Calculated properties

- ScPO4·2H2O (space group P21/c): r²SCAN+rVV10 cell volume V (Z = 4) 489.6 Å³, volume per atom 10.20 Å³
- KNaSr2Ru6As6 (space group No. 99): r²SCAN+rVV10 conventional cell volume (16 atoms) 323.7 Å³, volume per atom 20.23 Å³
- α-quartz germanium oxide (space group No. 154): r²SCAN+rVV10 unit cell volume (Z = 3) 118.6 Å³
- PbSn4SeTe4 (space group I4mm): HISS unit cell volume (20 atoms) 640.0 Å³
- CsCl-type YCu: revPBE volume of the conventional unit cell 43.28 Å³, number of formula units Z 1, volume per atom 21.64 Å³
- MgSnN2 (space group P3m1): PET-OMAD-S (machine-learned potential) conventional cell volume (4 atoms) 56.17 Å³
- Rb2LaNb2O7Cl (space group P4/mmm): r2SCAN meta-GGA cell volume 227.6 Å³, number of atoms in the cell 13, volume per atom 17.51 Å³
- LaIrGe3 (space group No. 107): GGA-PBEsol cell volume V 195.6 Å³, number of formula units Z 2, volume per atom 19.56 Å³